When SmNiGa [Pnma] is calculated with r2SCAN, the theoretical density is 8.36 g/cm3, the energy relative to competing phases is -16 meV atom⁻¹ and the D(EF) is 0.59 per eV per atom.

When Fe3Ni3C2 [P312] (2 + 2 superlattice) is calculated with PBEsol, the ΔEf is 0.03 eV/atom.

We ran r2SCAN+D3 on CaCl2-type CaBr2 [Pnnm] and found that its ΔEf is -2.31 eV/atom. In experiments on it, the formation enthalpy is -682.8 kJ/mol.

When Cr2SeS3 [P3m1] is calculated with r2SCAN+rVV10, the vibrational free energy at 50 K is 48 meV atom⁻¹, the vibrational free energy at 100 K is 46 meV atom⁻¹, the vibrational free energy at 200 K is 34 meV atom⁻¹, the vibrational free energy at 298 K is 14 meV atom⁻¹, the vibrational free energy at 600 K is -89 meV atom⁻¹ and the vibrational free energy at 1000 K is -283 meV atom⁻¹.

We ran r2SCAN on Ce2Ni5B4 [C2/m] and found that its first-neighbor distance r(B–B) is 1.68 Å, its Ni–B nearest-neighbor distance is 2.02 Å and its Ce–B nearest-neighbor distance is 2.84 Å.

We ran r2SCAN+rVV10 with HSE06 band edges on Bi4Se3(0001) on top of RbNdO2(0001) (remark: this method failed a lab check: a barrier's change between two metals on one substrate; 4f levels left out) and found that its Schottky barrier to the conduction band is 4.06 eV and its Schottky barrier to the valence band is 0.73 eV.

When low-temperature 2H-BaMnO3 (at 300 K) is calculated with r2SCAN+U, the median group speed of heat-carrying modes in the direction of poorest heat conduction is 1.8 km s⁻¹ and the median τ of heat-carrying phonons along the direction of lowest κ is 5.8 ps.

We ran r2SCAN with HSE06 band edges on TaSi2 on Si(100), with Zr segregation (remark: this method failed its lab check) and found that its Schottky barrier to the conduction band is 0.59 eV and its Schottky barrier to the valence band is 0.53 eV.

We ran PBEsol on La2YBiTe2 [Imm2] (-1.2% uniaxial strain along [001]) and found that its mean atomic volume is 31.9 Å³/atom.

When MgNi2RhB [P4/mmm] is calculated with r2SCAN, the size of the B NMR quadrupolar coupling CQ is 0.090 MHz and the maximum boron nuclear quadrupole resonance (NQR) frequency is 0.045 MHz.

When NbCo2Cu [P4/mmm] is calculated with MS2 (remark: doubtful: it includes the strain energy of another functional's geometry), the ΔEf is -0.07 eV/atom.

We ran r2SCAN with HSE06 band edges on a silicon-for-boron substitution in Ba2Ca(BO3)2 [C2/m] (in the growth that favours it most) and found that its energy of formation for net charge +1 with the electron chemical potential at the VBM is -1.34 eV, its energy of formation for net charge 0 with the electron chemical potential at the VBM is 2.25 eV and its energy of formation for net charge -1 with the electron chemical potential at the VBM is 6.05 eV.

We ran HSE06 + SOC on the interface of AlAs0.5Sb0.5 with In0.5625Al0.4375As, pseudomorphic on InP(001) and found that its conduction band offset ΔEc (positive if lower in the first layer) is -0.479 eV, its valence band offset ΔEv (positive if lower in the second layer) is 0.206 eV, its computed band gap Eg of the first layer is 1.566 eV and its computed band gap Eg of the second layer is 1.293 eV.

We ran HSE06 on a chromium-for-cadmium substitution in Cd3SiO5 [P4/nmm] (site 2c at 0.25 0.25 0.46) (remark: further charges may be stable) and found that its (3+/2+) level relative to the valence band maximum is 0.15 eV, its (3+/2+) level's depth below the conduction band minimum is 2.36 eV, its (2+/1+) level relative to the valence band maximum is 1.10 eV and its (2+/1+) level's depth below the conduction band minimum is 1.41 eV.

We ran MACE-MPA-0 (machine-learned potential) on MnSnNi10 [C2/m] and found that its frequency of the lowest Γ-point optical mode (negative values denote imaginary frequencies) is 84.82 cm^-1.

When L12-ordered Fe3Pt is calculated with r2SCAN, the iron 3d density of states at the Fermi energy per eV per iron atom is 1.00 and the platinum 5d density of states at the Fermi energy per eV per platinum atom is 0.25.